We ran r2SCAN on La2W2C3 (lanthanum tungsten carbide) [P21/c] and found that its ΔE_f is -0.26 eV atom⁻¹.
When Mg2P4SiSn [Pc] is calculated with r2SCAN+rVV10, the ΔE_f is -0.46 eV atom⁻¹.
When Y2NiAlSi [Imm2] is calculated with r2SCAN, the ΔE_f is -0.65 eV atom⁻¹.
When intermetallic Ta4WMn [P4/mmm] is calculated with r2SCAN, the ΔE_f is -0.06 eV atom⁻¹.
When Cu3Si2 [R-3m] is calculated with MS-PBEl, the ΔE_f is 0.11 eV atom⁻¹.
We ran r2SCAN on Al2Fe2IrRhTi2 [P-4m2] and found that its ΔE_f is -0.76 eV atom⁻¹.
When intermetallic TiCoCu4 [F-43m] is calculated with MS1 (remark: doubtful: it includes the strain energy of another functional's geometry), the ΔE_f is -0.07 eV atom⁻¹.
When O12S3Sn2 [P-1] is calculated with r2SCAN, the ΔE_f is -1.47 eV atom⁻¹.
We ran r2SCAN on ZnHf2Zr3Ta2O16 [P-1] and found that its ΔE_f is -3.36 eV atom⁻¹.
When K2TiSnCl8 [P2/m] is calculated with r2SCAN+rVV10, the ΔE_f is -1.81 eV atom⁻¹.
We ran r2SCAN on intermetallic Hf3Zr3GaBi2 [P-62m] and found that its ΔE_f is -0.48 eV atom⁻¹.
When LaY2Sb3 [P-3m1] is calculated with r2SCAN+rVV10, the ΔE_f is -1.44 eV atom⁻¹.
We ran r2SCAN on La3Ir3Si2 [Pnma] and found that its ΔE_f is -1.01 eV atom⁻¹.
When Cs2SrMnBr6 [Fm-3m] is calculated with r2SCAN+rVV10, the ΔE_f is -2.13 eV atom⁻¹.
We ran r2SCAN on intermetallic Mg7Ti [Fm-3m] and found that its ΔE_f is 0.08 eV atom⁻¹.
When intermetallic ScTi3 [Cmcm] is calculated with r2SCAN, the ΔE_f is 0.08 eV atom⁻¹.
We ran r2SCAN+rVV10 on K3PmDy2S6 (potassium promethium dysprosium sulfide) [C2/m] and found that its ΔE_f is -2.19 eV atom⁻¹.
When Ga5AgS8 (gallium silver sulfide) [F-43m] is calculated with PBEsol, the ΔE_f is -0.58 eV atom⁻¹.
We ran HSEsol on Eu2W3O12 (europium(III) tungstate) [C2/c] and found that its ΔE_f is -2.53 eV atom⁻¹.
We ran r2SCAN on ZnGa2GeN4 [I-42m] and found that its ΔE_f is -0.49 eV atom⁻¹.
We ran vdW-DF3-opt1 on RbAlCl6 [P1] and found that its ΔE_f is -1.51 eV atom⁻¹.
When intermetallic Sc2ZrPd5 [Pbam] is calculated with r2SCAN, the ΔE_f is -0.83 eV atom⁻¹.
When NaLaTi2O6 (sodium lanthanum titanate) [C2/m] is calculated with r2SCAN, the ΔE_f is -3.34 eV atom⁻¹.
When CSiW2 [Pmm2] is calculated with WC, the ΔE_f is 0.06 eV atom⁻¹.
When ZrPt2Si2 (zirconium platinum silicide) [I4/mmm] is calculated with SevenNet-l3i5 (machine-learned potential), the ΔE_f is -0.85 eV atom⁻¹.
When Au2GeSe3 [Imm2] is calculated with PET-MAD-S 1.6 (machine-learned potential), the ΔE_f is -0.04 eV atom⁻¹.
When Ag2CoV2S6 (silver cobalt vanadium sulfide) [C2/m] is calculated with r2SCAN, the ΔE_f is -0.69 eV atom⁻¹.
When ClI2Li3 [Imm2] is calculated with r2SCAN+D3(BJ) (remark: doubtful: it includes the strain energy of another functional's geometry), the ΔE_f is -1.73 eV atom⁻¹.
When HfTiMo2O10 (hafnium titanium molybdenum oxide) [P-1] is calculated with r2SCAN+D3(BJ), the ΔE_f is -2.64 eV atom⁻¹.
We ran r2SCAN+U on Mn2O24P6SbTi3 [R3] and found that its ΔE_f is -2.60 eV atom⁻¹.
When Al15As4CrSb12 [R3m] is calculated with HSEsol, the ΔE_f is -0.27 eV atom⁻¹.
We ran r2SCAN+rVV10 on ordered NpBr1.5Cl1.5 [P-6] and found that its ΔE_f is -2.24 eV atom⁻¹.